DFT results

Crystal & Symmetry & Case & Theory & Average volume per atom [A^3/atom] \\
\hline
hexagonal Ga2MgN2 & P63/mmc & - & r²SCAN & 12 \\
CoNi5 & Amm2 & - & r²SCAN & 11 \\
YLu & P-6m2 & 1 + 1 superlattice & HSE06 & 32 \\
cubic InIr2Mg & Fm-3m & - & r²SCAN & 16 \\